Calculated properties

Calculations on LiScCo2Pd2Sn2 (P4mm) (double counting: fixed, bands: pbesol, kelvin: 600) with PBEsol+DMFT at 600 K with a fixed double counting, paramagnetic yield a paramagnet's gap by DMFT of 0.0 eV, a mass enhancement by DMFT of 1.94, an electronic heat capacity coefficient γ by DMFT, per formula unit of 38.6 mJ/(mol K²), a paramagnet's largest lasting local moment along one axis by DMFT of 0.61 μB and a largest instantaneous local moment along one axis by DMFT of 1.47 μB.

With Boltzmann equation in r²SCAN, we obtain for zirconium(IV) nitride (Zr3N4) (Pnma) a share of the lattice thermal conductivity that is tunnelling between modes at 300 K by the Boltzmann equation in r2SCAN of 13.00 %, a ratio of the best direction's lattice thermal conductivity to the worst's at 300 K by the Boltzmann equation in r2SCAN of 2.65, a lattice thermal conductivity in its worst direction at 300 K by the Boltzmann equation in r2SCAN of 3.04 W/(m K), a mean width of the phonons, as a share of their frequency, at 300 K by the Boltzmann equation in r2SCAN of 2.32 % and a mean lattice thermal conductivity at 300 K by the Boltzmann equation in r2SCAN of 4.92 W/(m K).

Calculations on Cu2GeTe3 (Pm) with r²SCAN+rVV10, for the best-conducting or the mean polarisation (remark: above a zero of ε1 at 1.89 eV that is too damped to count) yield an energy of the lowest plasmon for the best-conducting or the mean polarisation of 16.17 eV.

Calculations on Al2Te5 (C2/m) (on the lattice of Tl2Te5) with DFT (PBEsol) yield a mean distance to the nearest neighbour of 2.790 Å and a mean distance from the Al site to its 9 nearest neighbours of 3.495 Å.

With r2SCAN meta-GGA, we obtain for SrMgNi2Si2 (P-3m1) a volume of 17.5 Å³/atom.

Calculations on ordered Sn0.5Ge0.5 (P63mc) (-1% uniaxial strain along [0001]) with DFT-LDA yield a density of states within about 0.2 eV of the Fermi level of 0.044 states/eV per atom.

Calculations on Tl2BiCuCl6 (I4mm) with r²SCAN shifted to the HSE06 gap + spin-orbit coupling yield a refractive index at long wavelengths of 2.42, an electronic permittivity of 5.83, a refractive index at 589 nm of 3.06, a birefringence at long wavelengths of 0.009, a birefringence at 589 nm of 0.021 and an onset of direct absorption at 1 per μm of 2.15 eV.

Calculations on RhInGa (P-62m) with r2SCAN meta-GGA yield a states at the Fermi level per eV per atom of its element (Rh 4d) of 0.31, a states at the Fermi level per eV per atom of its element (In 5s) of 0.048, a states at the Fermi level per eV per atom of its element (In 5p) of 0.20, a states at the Fermi level per eV per atom of its element (Ga 4s) of 0.060 and a states at the Fermi level per eV per atom of its element (Ga 4p) of 0.22.

Calculations on In0.8125Al0.1875As0.75Sb0.25/InAs on InAs(001) with HSE06 + spin-orbit coupling yield an electron barrier from the first layer into the second of -0.286 eV, a hole barrier from the first layer into the second of 0.150 eV, a calculated first layer's gap of 0.436 eV and a calculated second layer's gap of 0.300 eV.

With HSE06 hybrid DFT, we obtain for Rb2EuF4 (I4/mmm) a calculated band gap of 1.10 eV.

Calculations on ordered WSe1.75S0.25 (Cm) with OFR2 (remark: doubtful: it includes the strain energy of another functional's geometry) yield an energy of mixing from WSe2 and WS2 in the P63/mmc structure of 2.495 meV/atom.

With r²SCAN + spin-orbit coupling, we obtain for RbSbB2O6 (Pmn21) a valence spin splitting of 10 meV, a valence spin splitting coefficient α of 0.07 eV Å and a conduction spin splitting of 0.00 meV.

Calculations on TaGa2Al (I-4m2) with r2SCAN meta-GGA yield a phonon energy below which half of the resistivity at 77 K lies of 15 meV.

With r²SCAN+rVV10, we obtain for trigonal BaZnO2(01-12) on cubic RbI(100) a work of separation of 0.45 J/m², a shortest distance across of 2.67 Å and an interface dipole of -0.10 eV.

With r2SCAN meta-GGA, we obtain for CaBO2(OH) (P21/c) (at 300 K) a frequency below which heat is carried in 100 nm grains (50%) of 91 cm-1 and a frequency below which heat is carried in 100 nm grains (90%) of 223 cm-1.

Calculations on Sc2RhCuGa4 (Amm2) with r2SCAN meta-GGA yield a width of hyperbolic range of 0.00 eV and a mean interband ε2 from 800 to 2500 nm of 30.

With r²SCAN+rVV10, we obtain for Rb2In2As2O (C2/m) an electron density of states mass of 0.17 m_e, an effective density of conduction states at 300 K of 1.8e+18 per cm³, a distance to the next conduction band of 0.68 eV, a hole mass of 0.94 m_e, a hole density of states mass of 3.1 m_e and an effective density of valence states at 300 K of 1.4e+20 per cm³.

With r²SCAN+rVV10, we obtain for NaPuTe2 (R-3m) a net moment of 1.25 μB/atom.

Calculations on orthorhombic IrSi(101) on tetragonal Ba2SnO4(001) with r²SCAN+rVV10 (remark: this method failed a lab check: work of separation) yield a work of separation of 1.31 J/m².

Calculations on D03 Cu3Al with r2SCAN meta-GGA yield a mean interband ε2 from 800 to 2500 nm of 0.41.

With r2SCAN meta-GGA, we obtain for ThPb (I41/amd) a mean Bader charge (Th) of 1.16 e and a mean Bader charge (Pb) of -1.16 e.

With r²SCAN+rVV10, we obtain for C14H18Ag2I4N2 (P-1) an elastic constant (C24) of 6.5 GPa, an elastic constant (C25) of 2.5 GPa, an elastic constant (C26) of 3.5 GPa, an elastic constant (C34) of -2.2 GPa, an elastic constant (C35) of -2.2 GPa and an elastic constant (C36) of 1.5 GPa.

Calculations on palladium bromide (PdBr2) (C2/c) with r²SCAN+rVV10 yield a mean phonon frequency (Pd) of 146 cm-1 and a mean phonon frequency (Br) of 128 cm-1.

Calculations on Pm-3m ZrRu(110) on Cmc21 Si2N2O(010) with r²SCAN+rVV10 (remark: this method failed a lab check: work of separation) yield a work of separation of 3.05 J/m².